DFT results

Q: What does PET-OMAD-S (machine-learned potential) give for orthorhombic Cd3Pt3Sc2Zr (space group #38)?
A: The unit cell volume (18 atoms) is 336.8 Å³.

Task: estimate the DFT (PBEsol) result for K2Si4O9 (space group P-1).
Answer: unit cell volume (30 atoms) 481.7 Å³

Task: estimate the DFT-LDA result for trigonal iron thiogallate.
Answer: unit cell volume (7 atoms) 123.9 Å³

Q: What does DFT (PBEsol) give for triclinic CaBa2B2Se4S2 (space group #2)?
A: The unit cell volume is 278.8 Å³ and the number of atoms in the cell is 11.

Q: What does r2SCAN meta-GGA give for tetragonal Ti7Ba2O10 (space group #139)?
A: The unit cell volume (38 atoms) is 484.9 Å³ and the volume per atom is 12.76 Å³.

Task: estimate the r²SCAN+rVV10 result for rhombohedral barium hexafluoropalladate (BaPdF6) (space group #166).
Answer: unit cell volume (hexagonal axes, 24 atoms) 340.1 Å³ and volume per atom 14.17 Å³

Task: estimate the DFT (PBEsol) result for tetragonal AuRb2SbI6 (space group #123).
Answer: unit cell volume (Z = 1) 410.2 Å³

Q: What does r2SCAN meta-GGA give for orthorhombic Zr8Ga3Ge11BiTe (space group #38)?
A: The unit cell volume is 917.8 Å³, the number of atoms in the cell is 48 and the volume per atom is 19.12 Å³.

Q: What does PET-OMAD-S (machine-learned potential) give for rhombohedral sodium trichloride (NaCl3) (space group #166)?
A: The unit cell volume (hexagonal axes, 12 atoms) is 350.1 Å³.

Task: estimate the r²SCAN+rVV10 result for triclinic tin(II) thiocyanate (Sn(SCN)2) (space group #2).
Answer: unit cell volume (Z = 2) 272.9 Å³ and volume per atom 19.49 Å³

Task: estimate the r2SCAN meta-GGA result for tetragonal Tc6W42Si11 (space group #99).
Answer: unit cell volume 895.6 Å³ and number of formula units Z 1

Task: estimate the r²SCAN+U result for tetragonal Hf2NiO6 (space group #139).
Answer: unit cell volume 175.5 Å³, number of atoms in the cell 18 and volume per atom 9.750 Å³